First-principles data

formula; symmetry; method; remark; undoped conductivity over relaxation time (300 K) [×10¹⁸ per Ω m s]; undoped conductivity over relaxation time (600 K) [×10¹⁸ per Ω m s]; undoped conductivity over relaxation time (900 K) [×10¹⁸ per Ω m s]
Bi4GeS7; Cm; HSE06+SOC; -; 4.8e-05; 0.030; 0.31
MgHgSe2; R3m; r2SCAN+SOC; The undoped crystal's own electrons and holes change the coefficient by 10 μV/K or more up to 10¹⁸ per cm³ at 600 K and up to 10¹⁹ at 900 K, and the second set's often at heavier doping and lower temperature too. Those values, of which some even have their sign reversed, hang on the gap, and on giving electrons and holes the same relaxation time. r2SCAN usually makes a gap too narrow. HSE06 gives these bands a gap of 1.00 eV; 1.3e-05; 0.013; 0.16